Q: What does r²SCAN give for Pd$_6$Cu$_5$Sb (space group Cmmm, no. 65)?
A: The real part of the relative permittivity at 633 nm is -6.4 and the imaginary permittivity ε″ at 633 nm is 18.

Q: What does r²SCAN+rVV10 give for amorphous 68.4ZnO-26.3GeO$_2$-5.3Ga$_2$O$_3$ (mol%) (remark: a learned potential made the glass; this method failed its lab check; its conductivities tend to be low)?
A: The Allen-Feldman thermal conductivity at 100 K is 0.438 W/(m·K), the Allen-Feldman thermal conductivity at 150 K is 0.555 W/(m·K), the Allen-Feldman thermal conductivity at 200 K is 0.630 W/(m·K), the Allen-Feldman thermal conductivity at 250 K is 0.680 W/(m·K), the Allen-Feldman thermal conductivity at 400 K is 0.757 W/(m·K) and the Allen-Feldman thermal conductivity at 500 K is 0.781 W/(m·K).

Task: estimate the r²SCAN result for RbPdPu$_2$S$_4$ (space group Cmcm, no. 63).
Answer: Pd-projected spin moment magnitude from a calculation with spin-orbit coupling 0.26 μ_B, Pu-projected spin moment magnitude from a calculation with spin-orbit coupling 4.41 μ_B, S-projected spin moment magnitude from a calculation with spin-orbit coupling 0.10 μ_B and net μ$_{spin}$ (SOC) 8.86 μB per formula unit

Task: estimate the r²SCAN+U result for Ca$_3$Cr$_2$(SeO$_3$)$_6$ (space group R$\bar{3}$c, no. 167).
Answer: average electron effective mass 7.60 m_0

Q: What does PBEsol give for Li3ClI2 (space group Imm2) (+1.5% biaxial strain in the (001) plane)?
A: The frequency of the lowest Γ-point optical mode (negative values denote imaginary frequencies) is 44.07 1/cm, the average high-frequency dielectric constant is 3.135 and the mean long-wavelength refractive index is 1.770.

Q: What does r²SCAN give for Zr$_3$Mn$_2$ (space group C2/c, no. 15)?
A: The J$_s$ is 0.56 T and the P(E$_F$) is -5 %.

Q: What does PET-OMat-S (machine-learned potential) give for AlRh$_2$Ni (space group P4/mmm, no. 123)?
A: The highest Γ-point phonon frequency of the simulation cell is 345.8 1/cm.

Task: estimate the r²SCAN result for CsIOF$_4$ (space group Pnma, no. 62).
Answer: rms atomic displacement of cesium per Cartesian direction at 298 K 0.182 Å, rms atomic displacement of iodine per Cartesian direction at 298 K 0.168 Å, rms atomic displacement of oxygen per Cartesian direction at 298 K 0.204 Å and rms atomic displacement of fluorine per Cartesian direction at 298 K 0.226 Å

Task: estimate the r²SCAN result for Sr(OH)Br (space group C2/m, no. 12).
Answer: highest infrared-active longitudinal optical mode frequency 3793 1/cm

Q: What does r²SCAN+rVV10 with HSE06 band edges give for a vacancy on the Bi sublattice ($\mathrm{V_{Bi}}$) in smirnite (Bi$_2$O$_2$(TeO$_3$)) (Wyck. 4c, x/a = 0.38, y/b = 0.25, z/c = 0.48) (remark: further charges may be stable)?
A: The zero-phonon energy for electron capture at a centre of charge +1 is 1.91 eV, the Franck–Condon relaxation energy on electron trapping by the +1 charge state is 1.64 eV, the average phonon energy ⟨ħω⟩ for electron trapping at a defect of charge +1 is 74 meV and the classical energy barrier to non-radiative electron capture by the defect in charge state +1 is 0.01 eV.

Q: What does r²SCAN give for BiCuSCl$_2$ (space group Cmcm, no. 63)?
A: The electric field gradient V$_{zz}$ at Bi is 40.4 ×10²¹ V/m², the EFG asymmetry (Bi) is 0.29, the abs(C$_Q$) for Bi is 412 MHz, the highest nuclear quadrupole resonance frequency of bismuth is 68.2 MHz, the electric field gradient V$_{zz}$ at Cu is -6.65 ×10²¹ V/m² and the EFG asymmetry (Cu) is 0.01.

Q: What does HSE06 give for Ta2WAl (space group P4/mmm)?
A: The volume is 16.8 Å3/atom.

Task: estimate the r²SCAN result for Ca2Ni3Ga4 (space group Fmmm).
Answer: average net Bader charge per Ca atom 1.33 e, average net Bader charge per Ni atom -0.55 e and average net Bader charge per Ga atom -0.25 e

Q: What does r²SCAN give for CaMg14Zr (space group P4/mmm)?
A: The calculated band gap is 0.00 eV.

Q: What does r²SCAN with HSE06 band edges give for a Mg-for-Nd substitution ($\mathrm{Mg_{Nd}}$) in NdBi$_2$O$_4$I (space group P4/mmm, no. 123) (optimal growth conditions for forming the defect) (remark: further charges may be stable)?
A: The defect formation energy with E$_F$ halfway between the VBM and CBM is 1.87 eV.

Task: estimate the DD-r²SCANH result for GeTe$_2$ (space group Fdd2, no. 43) ((001)-plane biaxial strain: -1.5%).
Answer: calculated band gap 1.41 eV
In experiments on GeTe2 (cubic), the optical gap is 0.7 eV (film, annealed at 200 °C, crystallised, some Te-Te bonds, Tauc plot).